r2SCAN meta-GGA run on CrHfN2 (R-3m) finished: free-carrier plasma frequency = 5.55 eV, √⟨v_F²⟩ = 7.49 ×10⁵ m/s, figure of merit ρ0λ = 12.5 ×10⁻¹⁶ Ω m², lowest Drude plasma frequency = 5.49 eV, max. plasma freq. = 5.66 eV, figure of merit ρλ along the optimal transport axis = 12.2 ×10⁻¹⁶ Ω m²
r2SCAN meta-GGA run on RuLa3Si2 (Pnma) finished: free-carrier plasma frequency = 1.73 eV, √⟨v_F²⟩ = 2.09 ×10⁵ m/s, figure of merit ρ0λ = 37.3 ×10⁻¹⁶ Ω m², lowest Drude plasma frequency = 0.97 eV, max. plasma freq. = 2.55 eV, figure of merit ρλ along the optimal transport axis = 18.1 ×10⁻¹⁶ Ω m²
r2SCAN meta-GGA run on IrCuAg (P4/nmm) finished: free-carrier plasma frequency = 5.28 eV, √⟨v_F²⟩ = 6.53 ×10⁵ m/s, figure of merit ρ0λ = 13.6 ×10⁻¹⁶ Ω m², lowest Drude plasma frequency = 4.04 eV, max. plasma freq. = 5.81 eV, figure of merit ρλ along the optimal transport axis = 11.3 ×10⁻¹⁶ Ω m²
r2SCAN meta-GGA run on Co6Y2La (P6/mmm) finished: free-carrier plasma frequency = 2.10 eV, √⟨v_F²⟩ = 3.49 ×10⁵ m/s, figure of merit ρ0λ = 41.5 ×10⁻¹⁶ Ω m², lowest Drude plasma frequency = 1.24 eV, max. plasma freq. = 2.42 eV, figure of merit ρλ along the optimal transport axis = 32.6 ×10⁻¹⁶ Ω m²
r2SCAN meta-GGA run on GaPtV4 (Cmc21) finished: free-carrier plasma frequency = 2.38 eV, √⟨v_F²⟩ = 2.15 ×10⁵ m/s, figure of merit ρ0λ = 20.0 ×10⁻¹⁶ Ω m², lowest Drude plasma frequency = 1.42 eV, max. plasma freq. = 3.42 eV, figure of merit ρλ along the optimal transport axis = 10.2 ×10⁻¹⁶ Ω m²
r2SCAN meta-GGA run on SrPd2Zn3 (P6/mmm) finished: free-carrier plasma frequency = 6.07 eV, √⟨v_F²⟩ = 7.94 ×10⁵ m/s, figure of merit ρ0λ = 11.2 ×10⁻¹⁶ Ω m², lowest Drude plasma frequency = 5.13 eV, max. plasma freq. = 7.60 eV, figure of merit ρλ along the optimal transport axis = 7.76 ×10⁻¹⁶ Ω m²
r2SCAN meta-GGA run on Hf7B4C4 (Immm) finished: free-carrier plasma frequency = 3.33 eV, √⟨v_F²⟩ = 5.93 ×10⁵ m/s, figure of merit ρ0λ = 27.6 ×10⁻¹⁶ Ω m², lowest Drude plasma frequency = 1.38 eV, max. plasma freq. = 4.01 eV, figure of merit ρλ along the optimal transport axis = 19.6 ×10⁻¹⁶ Ω m²
r2SCAN meta-GGA run on Ir2Ru3Nb3 (Pmmm) finished: free-carrier plasma frequency = 4.95 eV, √⟨v_F²⟩ = 4.85 ×10⁵ m/s, figure of merit ρ0λ = 10.7 ×10⁻¹⁶ Ω m², lowest Drude plasma frequency = 4.05 eV, max. plasma freq. = 5.36 eV, figure of merit ρλ along the optimal transport axis = 8.68 ×10⁻¹⁶ Ω m²